First-principles data

[DFT (r2SCAN)] BiCu3Mn4O12 [Im-3], (110) surface: surface energy per unit area = 1.30 J/m²
[hybrid DFT (HSE06)] FPRuSr [P4/nmm], (100) surface, 6.0 Å film (remark: doubtful: it includes the strain energy of another functional's geometry): surface energy per unit area = 1.31 J/m²
[DFT (r2SCAN)] calcium titanate-type magnesium aluminate, (100) surface, top layer MgAl2O4, then MgAl2O4: surface energy per unit area = 2.49 J/m²; vs measured: MgAl2O4 (spinel, Fd-3m): mean surface energy = 1.8 J/m² (surface enthalpy, derived indirectly, oxide melt solution calorimetry)
[DFT (r2SCAN)] In5O12Y3 [Ia-3d], (100) surface: surface energy per unit area = 1.20 J/m²
[DFT (PBEsol)] CsCuNa2S2 [I4/mmm], (100) surface, 7.4 Å film (remark: doubtful: the cells may differ in a second way, such as a distortion that only some of them made, so their differences needn't come from the stated change): surface energy per unit area = 0.36 J/m²
[DFT (r2SCAN)] Ag2ZnGeTe4 [I-42m], (102) surface: surface energy per unit area = 0.28 J/m²
[DFT (r2SCAN)] Co3Hf2Ni4 [C2/m], (11-1) surface: surface energy per unit area = 2.56 J/m²
[DFT (r2SCAN)] YPb3 [Pm-3m], (111) surface: surface energy per unit area = 0.41 J/m²
[DFT (r2SCAN)] F6MgPb [R-3], (11-20) surface, 8.0 Å film: surface energy per unit area = 0.73 J/m²
[PET-OMat-S (machine-learned potential)] Ni2CuAl2 [R3m], (11-20) surface, 5.3 Å film: surface energy per unit area = 1.54 J/m²
[DFT (r2SCAN)] Co13Mo16Si19 [Amm2], (111) surface, no spin: surface energy per unit area = 2.40 J/m²
[vdW-DF-cx] AlCu2Pd [F-43m], (110) surface, 6.3 Å film (remark: doubtful: it includes the strain energy of another functional's geometry): surface energy per unit area = 1.91 J/m²